DFT results

We ran HSE on CaCuBi [Pnma] (remark: doubtful: it includes the strain energy of another functional's geometry) and found that its energy relative to the P63/mmc structure is 15.60 meV/atom.